According to DFT-r2SCAN, CaSc2O4 (Pnma, orthorhombic) (evaluated at temperature T = 300 K) has a κ_lat (a axis) of 4.8 W/mK, a b-direction phonon thermal conductivity kph of 11 W/mK and a κL along c of 4.8 W/mK. At the DFT-r2SCAN level, Sc2InIrO8 (Cmmm, orthorhombic) (evaluated at temperature T = 600 K) shows a lattice contribution to the thermal conductivity of 4.8 W/mK, a lattice thermal conductivity κ_pure of isotopically pure material of 4.8 W/mK, a phonon thermal conductivity for a grain size of 100 nm of 3.6 W/mK, a phonon thermal diffusivity Dph of 1.5 mm²/s, a volumetric heat capacity at constant volume of 3.19 MJ/(m³ K) and a heat-capacity-weighted anharmonic phonon linewidth as a percentage of frequency of 4.7. At the DFT-r2SCAN level, Na3WO4Cl (P4/nmm, tetragonal) (evaluated at temperature T = 300 K) shows a lattice contribution to the thermal conductivity of 1.1 W/mK, a lattice thermal conductivity κ_pure of isotopically pure material of 1.1 W/mK, a phonon thermal conductivity for a grain size of 100 nm of 1.0 W/mK and a volumetric heat capacity at constant volume of 2.08 MJ/(m³ K). At the DFT-r2SCAN level, TlSmW2O8 (C2/c, monoclinic) (evaluated at temperature T = 600 K) shows a κ_lat (a axis) of 1.3 W/mK, a b-direction phonon thermal conductivity kph of 0.91 W/mK and a κL along c of 1.5 W/mK. According to r²SCAN+rVV10, In4S3 (Pnnm, orthorhombic) (evaluated at temperature T = 300 K) has a κ_lat (a axis) of 0.67 W/mK, a b-direction phonon thermal conductivity kph of 0.60 W/mK and a κL along c of 1.3 W/mK. At the DFT-r2SCAN level, Ba2SiO4 (P21/m, monoclinic) (evaluated at temperature T = 300 K) shows a lattice contribution to the thermal conductivity of 1.3 W/mK, a lattice thermal conductivity κ_pure of isotopically pure material of 1.3 W/mK, a phonon thermal conductivity for a grain size of 100 nm of 1.1 W/mK, a phonon thermal diffusivity Dph of 0.74 mm²/s, a volumetric heat capacity at constant volume of 1.78 MJ/(m³ K) and a heat-capacity-weighted anharmonic phonon linewidth as a percentage of frequency of 5.4. At the DFT-r2SCAN level, BiTeO4 (C2, monoclinic) (evaluated at temperature T = 300 K) shows a lattice contribution to the thermal conductivity of 1.0 W/mK, a lattice thermal conductivity κ_pure of isotopically pure material of 1.0 W/mK, a phonon thermal conductivity for a grain size of 100 nm of 0.98 W/mK, a phonon thermal diffusivity Dph of 0.45 mm²/s, a volumetric heat capacity at constant volume of 2.34 MJ/(m³ K) and a heat-capacity-weighted anharmonic phonon linewidth as a percentage of frequency of 3.5. At the DFT-r2SCAN level, marcasite FeS2 (Pnnm, orthorhombic) (evaluated at temperature T = 600 K) shows a lattice contribution to the thermal conductivity of 27 W/mK, a lattice thermal conductivity κ_pure of isotopically pure material of 28 W/mK, a phonon thermal conductivity for a grain size of 100 nm of 20 W/mK, a phonon thermal diffusivity Dph of 9.1 mm²/s, a volumetric heat capacity at constant volume of 2.92 MJ/(m³ K) and a heat-capacity-weighted anharmonic phonon linewidth as a percentage of frequency of 0.43.